DFT results

## LiBi₃O₆ (P2₁/c)
r2SCANh results
calculated E_g: 2.78 eV

## SrAgZn (P6̄m2)
DFT-r2SCAN results
unscreened plasma energy of the conduction electrons: 5.68 eV
lowest unscreened intraband plasma energy over electric-field directions: 4.69 eV
position of the lowest plasmon resonance: 4.41 eV
width Δ(ħω) of the transparency band above the plasmon: 0.00 eV
plasmonic figure of merit −ε′/ε″ at 633 nm: 1.1
total solar absorptance of an opaque surface: 27 %

## CuScTe₂ (C2/m), at 300 kelvin
r2SCAN+rVV10 results
phonon frequency below which 50% of the heat is carried for a grain size of 100 nm: 45 cm⁻¹
phonon frequency below which 90% of the heat is carried for a grain size of 100 nm: 185 cm⁻¹

## V₃OF₁₁ (P2₁)
r2SCAN+U+rVV10 results
effective mass of holes in the a direction: 3.1 m₀
hole effective mass along the b axis: 24 m₀

## CrCo₅Cu₂ (I4/mmm)
PBEsol+DMFT results
max. long-lived d moment (PM state): 0.763 μB
maximum short-time (τ = 0) d-shell moment: 2.283 μB
quasi-particle mass in units of the bare band mass: 2.226

## Bi₄GeTe₇ (P3̄m1), valence-band holes
r2SCAN with spin–orbit coupling results
remark: The undoped crystal's own electrons and holes change the coefficient by 10 μV/K or more up to 10¹⁹ per cm³ at 300 K, up to 10²⁰ at 600 K and up to 10²⁰ at 900 K, and the second set's often at heavier doping and lower temperature too. Those values hang on the gap, and on giving electrons and holes the same relaxation time. r2SCAN can close a real gap. HSE06 gives these bands a gap of 0.01 eV
Seebeck coefficient at 600 K and a carrier concentration of 1e+19 cm⁻³: 87 uV/K
Seebeck coefficient at 600 K and a carrier concentration of 1e+20 cm⁻³: 166 uV/K

## Ba₄Mn₃ScO₁₂ (R3̄m), at 300 kelvin
r2SCAN+U results
phonon frequency below which 50% of the heat is carried for a grain size of 100 nm: 64 cm⁻¹
phonon frequency below which 90% of the heat is carried for a grain size of 100 nm: 242 cm⁻¹

## Bi₂Ge₃O₉ (P6₃/m)
DFT-PBE results
orientation-averaged shear modulus G: 28.4 GPa
effective isotropic Young modulus Y: 67.9 GPa
Poisson's ratio of a randomly oriented polycrystal: 0.193
c11: 85.5 GPa
c12: 10.9 GPa
c13: 20.2 GPa

## BaAg2AlSe4 (I222)
r2SCAN+rVV10 results
Al–Se nearest-neighbor distance: 2.38 angstrom
Ag–Se nearest-neighbor distance: 2.57 angstrom
Ba–Se nearest-neighbor distance: 3.31 angstrom

## K2LaNpS4 (P2/m)
r2SCAN+rVV10 results
electron effective mass along [010]: 0.71 m₀
m_e* (2° from a*): 0.75 m₀
m_e* at 2° from c: 0.85 m₀

## SrY₄Si₃O₁₃ (P6₃)
DFT-r2SCAN results
Raman shift of the strongest line: 860 cm⁻¹
percent area of the most intense Raman band: 18
absolute Raman scattering efficiency of the strongest line: 32 ×10⁻⁹ per cm per sr
total Raman scattering efficiency: 180 ×10⁻⁹ per cm per sr
isotropic average of the electronic dielectric tensor: 3.39

## Sc₃GeSe₂ (Immm)
DFT-r2SCAN results
average volume per atom: 20.7 Å³/atom

## Mg₈Cd₇PbSn₁₆P₃₂(121) surface (P4̄)
DFT-r2SCAN results
remark: perhaps lowered by a distortion
surface formation energy: 0.77 J/m²

## TaRuPdPt (Pmmm)
DFT-r2SCAN results
absorption cross section per particle volume (C_abs/V) for a small sphere immersed in water, 400 to 700 nm: 8.0 μm²/μm³
absorption cross section per particle volume (C_abs/V) for a small sphere immersed in water, 700 to 1350 nm: 2.9 μm²/μm³

## Rb₃Al₂Bi₃ (Cmcm)
r2SCAN+rVV10 results
band center ε_6p − E_VBM of occupied Bi states: -1.83 eV

## Sr₂Mg₃ZnSn₄ (P4̄m2)
DFT-r2SCAN results
modulus of the zinc nuclear quadrupole coupling e²Qq/h: 2.07 MHz
highest Zn NQR frequency: 0.620 MHz

## SiB₃.₅₆₂N₁.₆₈₈ glass (ρ = 2.272 g/cm³)
r2SCAN+rVV10 results
remark: a learned potential made the glass
Young modulus: 182 GPa
average coordination number: 3.99
average distance between bonded atoms: 1.736 angstrom
formation energy per atom: -0.327 eV atom⁻¹
calculated pressure: 0.48 GPa

## Pm₆NiBr₁₀ (P1̄)
r2SCAN+rVV10 results
remark: 4f levels left out
energy above the hull (EAH): 0.0 meV per atom
crystal density: 5.22 g cm⁻³

## V6O7F5 (P1)
r2SCAN+U shifted to the HSE06 gap results
long-wavelength index of refraction: 2.63
electronic contribution to the dielectric constant: 6.90
refractive index n (λ = 589 nm): 2.36
long-wavelength birefringence: 0.577
optical birefringence at 589 nm: 1.095
absorption threshold for vertical transitions at α = 1 μm⁻¹: 1.22 eV

## Sc2RhAl8 (P4/mmm)
DFT-r2SCAN results
mean Sc Bader volume: 11.6 Å³
mean Rh Bader volume: 36.1 Å³
mean Al Bader volume: 15.9 Å³

## Ag₄Zn₂InGa (Cmmm), +0.75% [001] uniaxial strain
DFT-HSE06 results
remark: without LO-TO splitting
ω_max(Γ): 163 cm⁻¹

## Rb₃PaS₄ (Cmmm)
r2SCAN+rVV10 results
V_zz at the Pa nucleus: 31.2 ×10²¹ V/m²
EFG asymmetry parameter η at the Pa site: 0.97

## La₂MnN₃ (Immm), at 600 kelvin
DFT-r2SCAN results
grain-interior phonon thermal conductivity parallel to a at 100 nm grain size: 3.8 W/m-K
single-grain lattice thermal conductivity κ_l (b axis, 100 nm grain): 4.8 W/m-K
phonon thermal conductivity in the c direction inside one 100 nm grain: 3.2 W/m-K

## Sc₃AgS(001) surface (Pnma)
DFT-r2SCAN results
surface formation energy: 1.28 J/m²